DFT results

orthorhombic magnesium tetraboride (space group #62), temperature: 300 by Boltzmann equation in PET-MAD, on a structure that the potential relaxed and DFT didn't -> ratio of coherences' conductivity κC to total lattice thermal conductivity at 300 K (Boltzmann equation, machine-learned force field) 4.33 %, four-phonon scattering fraction for heat-carrying phonons at 300 K (BTE, MLIP) 8.4 %, Λ50 at 300 K (phonon BTE, MLIP) 17.3 nm, lattice contribution to the a-axis thermal conductivity at 300 K (MLFF + BTE) 9.22 W/(m·K), MLIP-based phonon thermal conductivity in the b direction at 300 K from Boltzmann transport theory 13.30 W/(m·K), c-axis lattice thermal conductivity at 300 K from the Boltzmann transport equation with a machine-learned potential 11.76 W/(m·K)